NaMnAs (P4/nmm, No. 129)
functional: r2SCAN
gap slope with pressure: -39.7 meV/GPa
calculated gap slope with log volume: 1.60 eV
log moment slope with log volume: 0.29
hydrostatic bulk modulus: 40.3 GPa

Er4PdGa12 (Im-3m, No. 229)
functional: r2SCAN
wavelength (dip in reflectance): 550 nm
reflectance (dip in reflectance): 61 %

zinc-blende InP, Mg_{In}-Zn_{In} complex
functional: HSE06
transition level above valence band (0/-2): 0.17 eV
transition level below conduction band (0/-2): 1.18 eV

W2N3 (P6_3/mmc, No. 194)
functional: r2SCAN+rVV10
mean Bader charge (W): 1.93 e
mean Bader charge (N): -1.29 e

Cd(0001)/single-layer PtSe2 contact
functional: r2SCAN+rVV10
unrelaxed work of separation: 0.567 J/m²
spacing: 3.022 Å
work function of the contact: 3.892 eV
change of vacuum level on adding the sheet: 0.744 eV

NaAlH3BP2O10 (C2/c, No. 15)
functional: r2SCAN
bulk modulus: 74 GPa

Ti2Si2O7 (C2/m, No. 12)
functional: PBEsol, on the structure from r2SCAN+rVV10, of the electrons alone, at long wavelengths
refractive index in PBEsol: 2.747
birefringence in PBEsol: 0.535

Cs2PbSe2O8 (R-3m)
functional: r2SCAN
lowest optical phonon at the zone centre (negative if imaginary): -26.70 cm⁻¹
mean electronic relative permittivity: 3.114
long-wavelength refractive index (mean over directions): 1.765
birefringence (extraordinary less ordinary index): -0.074

Ba2CrO5 (C2/m, No. 12), P_{Cr}
functional: r2SCAN, against HSE06's band edges
defect's acceptor level, above the valence-band top: 0.74 eV
defect's deepest level, from the nearer band edge: 0.74 eV

RbVWO6 (P312, No. 149)
functional: r2SCAN
electrons per atom (filled shells, O 2p): 4.8
band centre from the valence band top (filled shells, O 2p): -2.25 eV

ScBiSe3(010) slab (P2_1/m, No. 11), thickness t = 7.9 Å
functional: BEEF-vdW
remark: doubtful: it includes the strain energy of another functional's geometry
surface energy: 0.45 J/m2

Dy2SiO4Se (Pbcm, No. 57)
functional: r2SCAN
electron mass (along a): 1.2 m_e
electron mass (along c): 1.4 m_e
electron mass (along b): 2.1 m_e

Ag3WO3F3 (R3, No. 146)
functional: r2SCAN
electron density of states mass: 0.69 m_e
effective density of conduction states at 300 K: 1.4e+19 per cm³
distance to the next conduction band: 1.50 eV
hole mass: 3.5 m_e
hole density of states mass: 12 m_e
effective density of valence states at 300 K: 1e+21 per cm³

Y6Pd13Al4 (Im-3m, No. 229)
functional: r2SCAN
wavelength (dip in reflectance): 500 nm
reflectance (dip in reflectance): 43 %

YPd6Si4 (P-6m2, No. 187)
functional: r2SCAN
unscreened plasma energy of free electrons: 3.27 eV
least unscreened plasma energy over polarisations: 3.07 eV
lowest plasmon: 17.90 eV
sunlight absorbed by an opaque piece: 45 %
daylight through a 10 nm film: 30 %
width of hyperbolic range: 0.00 eV

W4AlGe (I422, No. 97)
functional: HSE06
volume: 15.1 Å³/atom

I4/mmm In(110)/P6_3mc CdS(11-20) interface
functional: r2SCAN+rVV10 with HSE06 band edges
remark: this method failed a lab check: a barrier's change between two metals on one substrate
electron barrier: 0.34 eV
hole barrier: 1.85 eV

Fe2ScSbS5 (P-1, No. 2)
functional: r2SCAN+rVV10
density: 3.67 g/cm³
energy above competing phases: 52 meV/atom
cohesive energy: 4.49 eV/atom

cubic La2O3, O vacancy (Va_{O}) diffusion, ion charge: -2, path: the easiest
functional: r2SCAN on a learned potential's paths
migration barrier: 0.76 eV

Ta2AlWN2 (P21/m)
functional: SevenNet-0 (machine-learned potential)
volume: 12.3 Å³/atom

Fe2CoNiN (P4/mmm, No. 123)
functional: r2SCAN
interband ε2 (3 eV): 13
interband ε2 (5 eV): 9.1

Pd4Ag3(101) slab (I4/mmm, No. 139), thickness t = 8.3 Å
functional: r2SCAN
work function: 4.54 eV

ordered Sn0.25Ge0.75 (Pmm2, No. 25)
functional: PBEsol
density of states within about 0.4 eV of the Fermi level: 0.121 states/eV per atom

Hf2Zr2S7Se (P3m1), +2% uniaxial strain along [0001]
functional: r2SCAN+D3(BJ)
volume: 23.2 Å³/atom